{"formula": "GeOs2SiS4", "sg": "P1", "xc": "r²SCAN", "volume [Å³/atom]": 17.4}
{"formula": "Zr2NiN", "sg": "Cmcm", "xc": "r²SCAN", "volume [Å³/atom]": 14.5}
{"formula": "SrCu2O2", "sg": "I4_1/amd", "case": "+1% biaxial strain in the (001) plane", "xc": "r²SCAN", "volume [Å³/atom]": 14.8}
{"formula": "Pt5ZnSi", "sg": "P4/mmm", "xc": "PET-OMat-S (machine-learned potential)", "volume [Å³/atom]": 15.5}
{"formula": "Ca3Ag3AsP2", "sg": "P-6", "xc": "PBEsol", "volume [Å³/atom]": 19.6}
{"formula": "tricopper silicide", "sg": "Pm-3m", "xc": "r²SCAN", "volume [Å³/atom]": 11.6}
{"formula": "Ca4PbTi3O12", "sg": "P21", "xc": "r²SCAN", "volume [Å³/atom]": 11.8}
{"formula": "CrMo2Ir6Zn3", "sg": "Cmmm", "xc": "SevenNet-l3i5 (machine-learned potential)", "volume [Å³/atom]": 14.5}
{"formula": "ordered Mg0.8Hg0.2O", "sg": "R-3m", "xc": "r2SCAN+rVV10", "volume [Å³/atom]": 10.6}
{"formula": "WPd9Cu2", "sg": "P4/mmm", "xc": "r²SCAN", "volume [Å³/atom]": 14.4}
{"formula": "CeHf2N4", "sg": "Cmcm", "xc": "r2SCAN+rVV10", "volume [Å³/atom]": 12.8}
{"formula": "TmPdAl", "sg": "Pnma", "xc": "r²SCAN", "volume [Å³/atom]": 19.1}
{"formula": "BaPt2Cu2Au", "sg": "Cccm", "xc": "r²SCAN", "volume [Å³/atom]": 18.9}
{"formula": "Ir2CoAl", "sg": "P3m1", "xc": "r²SCAN", "remark": "doubtful", "volume [Å³/atom]": 13.5}
{"formula": "Li24Zr6O19(O2)5", "sg": "P1", "xc": "r2SCAN+rVV10", "volume [Å³/atom]": 9.4}
{"formula": "Mg3Al2B10", "sg": "P6/mmm", "xc": "r²SCAN", "volume [Å³/atom]": 9.0}
{"formula": "VCrAl", "sg": "P3m1", "xc": "r²SCAN", "volume [Å³/atom]": 13.7}
{"formula": "TiSi2C3", "sg": "P3m1", "case": "-2% uniaxial strain along [0001]", "xc": "PBEsol", "volume [Å³/atom]": 11.0}
{"formula": "TiCuZnAl", "sg": "Pmmm", "xc": "optB88-vdW", "volume [Å³/atom]": 14.6}
{"formula": "Pu3F8", "sg": "Pm-3m", "xc": "r2SCAN+U", "volume [Å³/atom]": 17.2}
{"formula": "Sr2Ni4SiGe3", "sg": "Amm2", "xc": "MACE-MPA-0 (machine-learned potential)", "volume [Å³/atom]": 17.8}
{"formula": "Ag2CuIn", "sg": "P3m1", "case": "at 4 GPa", "xc": "r²SCAN", "volume [Å³/atom]": 16.8}
{"formula": "silver bismuth tungstate", "sg": "C2/m", "xc": "r²SCAN", "volume [Å³/atom]": 13.4}
{"formula": "La3GeS6", "sg": "Cmc2_1", "xc": "r2SCAN+rVV10", "volume [Å³/atom]": 26.4}